Computed values

tetragonal Ca2Au4GaAl3 (space group #115) was studied in DFT (r2SCAN), where its average net Bader charge per Ca atom equals 1.45 e, its average net Bader charge per Au atom equals -2.04 e, its average net Bader charge per Ga atom equals 0.29 e and its average net Bader charge per Al atom equals 1.65 e.
rhombohedral LaYSeS (space group #160) was studied in DFT (r2SCAN), where its plasma energy ħω_p equals 3.62 eV, its rms band velocity at the Fermi level equals 5.60 ×10⁵ m/s, its ρ_0 × λ equals 23.1 ×10⁻¹⁶ Ω m², its ω_p,min equals 2.42 eV, its Drude plasma energy (maximum over directions) equals 4.09 eV and its ρλ along the most favorable axis equals 18.7 ×10⁻¹⁶ Ω m².
Within r2SCAN+rVV10, PtTh2H3O2 (space group Immm) is found to have a ΔH_f of -1.9 eV atom⁻¹.
Within r2SCAN+rVV10, orthorhombic BaSrZnP2 (space group #36) (evaluated at temperature T = 600 K) is found to have a lattice thermal conductivity along the a axis of 1.2 W/m-K, a lattice thermal conductivity along the b axis of 0.61 W/m-K and a κ_lat (c axis) of 0.78 W/m-K.
monoclinic CuP4Se3Cl (space group #14) was studied in r2SCAN+rVV10, where its bulk modulus divided by modulus of rigidity equals 2.33, its longitudinal speed of sound equals 2.70 km/s, its shear wave velocity equals 1.41 km/s, its average elastic wave velocity v_m equals 1.58 km/s, its characteristic Debye temperature Θ equals 163 K and its minimum lattice thermal conductivity equals 0.37 W/m-K.
Pd3Pt3Zn (space group P63/m) was studied in DFT (r2SCAN), where its ΔH_f equals -0.2 eV atom⁻¹.
Within DFT (r2SCAN), rhombohedral Ag3NbS3Se (space group #160) is found to have a m_e* of 1.33 mₑ.
Within r2SCAN+rVV10, CdO (space group Fm-3m) is found to have a shear elastic modulus of 55 GPa and an elastic modulus (E) of 148 GPa.
Within r2SCAN+rVV10 with HSE06 band edges, P6/mmm Li3N(11-20) on P21/c TaON(111) is found to have a valence band lineup (Li3N measured from TaON) of 1.32 eV and a conduction band lineup (Li3N measured from TaON) of 0.248 eV.
The 151Eu Mössbauer parameters of cubic LiEuH3 (space group #221) was studied in DFT (r2SCAN), where its Eu Mössbauer isomer shift with respect to EuF3 equals -11.8 mm/s and its eQV_zz(Eu) equals 0.00 mm/s.
Within DFT (r2SCAN), triclinic Hf7TiO16 (space group #1) (evaluated at temperature T = 600 K) is found to have a κ_L of 2.7 W/m-K, a lattice thermal conductivity κ_pure of isotopically pure material of 2.7 W/m-K, a lattice thermal conductivity at a grain size of 100 nm of 2.4 W/m-K, a thermal diffusivity of the lattice of 0.78 mm²/s, a constant-volume volumetric heat capacity ρc_v of 3.48 MJ/(m³ K) and a heat-capacity-weighted anharmonic phonon linewidth as a percentage of frequency of 5.2.
Within DFT (PBEsol), MgZn4STe4 (space group I-4m2) (+3% uniaxial strain along [110]) is found to have an atomic volume of 27 Å³/atom.
Within DFT (PBEsol), IrPt12Ga3 (space group P4/mmm) is found to have an atomic volume of 15 Å³/atom.
Within DFT (r2SCAN), tetragonal Ti2IrB2 (space group #127) is found to have a NN B–B separation of 1.82 Å, a minimum iridium–boron bond distance d_min of 2.31 Å and a minimum titanium–boron bond distance d_min of 2.38 Å.
Within DFT (r2SCAN), tetragonal BaRhPdSb2 (space group #129) is found to have a reflectance at 450 nm of 37 %, a reflectance at 550 nm of 41 %, a reflectance at 633 nm of 49 % and a reflectance at 650 nm of 50 %.
Nb_{Zr} in 1T-ZrSe2 (space group #164) was studied in r2SCAN+rVV10 with HSE06 band edges, where its charge-state transition level (+/0) referenced to the VBM equals 0.50 eV, its charge-state transition level (+/0) under the CBM equals 0.46 eV, its charge-state transition level (0/-) referenced to the VBM equals 0.77 eV and its charge-state transition level (0/-) under the CBM equals 0.19 eV.
Within MS-B86bl, orthorhombic ZrSi2C3 (space group #25) (remark: doubtful: the gap is so narrow that the bands may be inverted) is found to have a reciprocal of the direction-averaged inverse hole effective mass of 0.981 mₑ.
orthorhombic RbNiPu2Se4 (space group #63) was studied in r2SCAN+rVV10, where its atomic volume equals 27 Å³/atom.
Within DFT (PBEsol), monoclinic Cu2CdSiO4 (space group #12) (remark: doubtful) is found to have a static dielectric constant of 11.
Within DFT (r2SCAN), amorphous germanium-selenium-sulfur (44 at.% Ge, 36 at.% Se and 20 at.% S) (remark: a learned potential made the glass) is found to have a static relative permittivity of 14.356.
Within isotropic Eliashberg theory in PBEsol, tetragonal CaDy4Zn5 (space group #123) is found to have a superconducting critical temperature T_c from the isotropic Eliashberg equations of 2.7 K.
triclinic C17H14CuN5S (space group #2) was studied in r2SCAN+rVV10, where its atomic volume equals 10 Å³/atom.
monoclinic CuAl (001) on orthorhombic Ag3PS4 (010) was studied in r2SCAN+rVV10 (remark: this method failed a lab check: work of separation), where its interfacial work of separation equals 1.34 J/m^2.
monoclinic SrFe2I8 (space group #12) was studied in r2SCAN+U+rVV10, where its Neel temperature equals 37 K, its mean-field ordering temperature equals 67 K, its Curie–Weiss temperature equals -103 K, its energy width of the spin-wave spectrum equals 8.2 meV, its fastest spin-wave speed equals 4.1 km/s and its slowest magnon speed equals 1.8 km/s.
Within r2SCAN+U, rhombohedral CoSnO3 (space group #161) is found to have an average Bader volume per Co atom of 9.6 Å^3, an average Bader volume per Sn atom of 10.0 Å^3 and an average Bader volume per O atom of 12.3 Å^3.
monoclinic LaCO (space group #12) was studied in DFT (r2SCAN), where its average on-site IFC (La) equals 191 N/m, its average on-site IFC (C) equals 474 N/m and its average on-site IFC (O) equals 124 N/m.
the hexagonal GaN (11-20)/hexagonal AgCoO2 (0001) heterojunction was studied in r2SCAN+rVV10 with HSE06 band edges, where its valence band lineup (GaN measured from AgCoO2) equals -1.34 eV and its conduction band lineup (GaN measured from AgCoO2) equals -0.931 eV.
Within DFT (r2SCAN), cubic NiIr5S8 (space group #216) is found to have a Ni-site V_zz of 0.00 ×10²¹ V/m².
Within the RPA on the bulk modulus (on r2SCAN's orbitals), tetragonal Zn2SnSiP4 (space group #82) is found to have a bulk modulus K calculated within the RPA of 84.4 GPa.
cubic Fe10AlB3 (space group #225) was studied in DFT (r2SCAN), where its magnetization equals 1.81 T and its P(E_F) equals -30 %.
Within DFT (r2SCAN), La4Co2Rh (space group I-42d) is found to have a density of states at the Fermi energy of 0.82 per eV per atom.
Se_{Cd} in tetragonal MgCdSe2 (space group #115) (at the chemical potential limit most favorable to the defect) was studied in r2SCAN+rVV10 with HSE06 band edges, where its formation energy for E_F in the middle of the band gap equals 1.69 eV.